Computed values

compound; space group; system; theory; remark; result; expt.
Y3Pt2Ge4; C2/m, #12; -; r2SCAN; -; "energy above hull 3 meV/atom; cohesive energy 5.41 eV/atom; states at Fermi level 0.38 per eV per atom; unenhanced Sommerfeld coefficient 8.10 mJ/(mol K²); density 8.43 g/cm³; formation energy with spin-orbit coupling -1.046 eV/atom"; -
CaNbGe; P4/nmm, #129; -; r2SCAN; -; "energy above hull 70 meV/atom; cohesive energy 4.68 eV/atom; states at Fermi level 0.53 per eV per atom; unenhanced Sommerfeld coefficient 3.72 mJ/(mol K²); density 5.16 g/cm³"; -
amorphous Ge0.19Sb0.17Se0.64; -; -; r2SCAN+rVV10; a learned potential made the glass; "vibrational entropy at 300 K 5.05 k_B per atom; zero-point energy 26.0 meV/atom"; -
Lu2FeB6; Pbam, #55; -; r2SCAN; -; "energy above hull 0.0 meV/atom; cohesive energy 6.30 eV/atom; states at Fermi level 0.14 per eV per atom; unenhanced Sommerfeld coefficient 3.06 mJ/(mol K²); density 8.99 g/cm³"; -
amorphous La76Ba18Hf6 oxide; -; -; r2SCAN+rVV10; a learned potential made the glass; "vibrational entropy at 300 K 3.39 k_B per atom; zero-point energy 45.9 meV/atom"; -
EuCr2B6; Immm; -; r2SCAN; -; "energy above hull 2 meV/atom; cohesive energy 5.62 eV/atom; states at Fermi level 0.38 per eV per atom; unenhanced Sommerfeld coefficient 8.10 mJ/(mol K²); density 6.36 g/cm³"; -
MgNi5P2(010) surface; Immm, #71; 6.4 Å thick layer; PBEsol+DMFT; -; electronic heat capacity coefficient γ 24.152 mJ/(mol K²); -
monoclinic AgSCN; -; -; r2SCAN; -; "isochoric heat capacity (50 K) 32.8 J/(mol K); isochoric heat capacity (100 K) 51.6 J/(mol K); isochoric heat capacity (200 K) 69.6 J/(mol K); isochoric heat capacity (298 K) 78.4 J/(mol K); isochoric heat capacity (600 K) 88.4 J/(mol K); isochoric heat capacity (1000 K) 93.6 J/(mol K)"; heat capacity 63 J/(mol K) (298 K)
W2Mn3Co; R-3m, #166; -; r2SCAN; -; "energy above hull 211 meV/atom; cohesive energy 4.96 eV/atom; states at Fermi level 0.80 per eV per atom; unenhanced Sommerfeld coefficient 11.28 mJ/(mol K²); density 12.85 g/cm³; formation energy with spin-orbit coupling 0.104 eV/atom"; -
amorphous GaInOx (Ga:In = 62:38); -; -; r2SCAN+rVV10; a learned potential made the glass; "vibrational entropy at 300 K 2.47 k_B per atom; zero-point energy 67.0 meV/atom"; -
Zr2V2CN3; Cmmm, #65; -; PBEsol+DMFT; -; electronic heat capacity coefficient γ 17.176 mJ/(mol K²); -
Sc6Sn2As; P-62m, #189; -; r2SCAN; -; "energy above hull 29 meV/atom; cohesive energy 4.52 eV/atom; states at Fermi level 0.87 per eV per atom; unenhanced Sommerfeld coefficient 18.45 mJ/(mol K²); density 4.80 g/cm³; formation energy with spin-orbit coupling -0.789 eV/atom"; -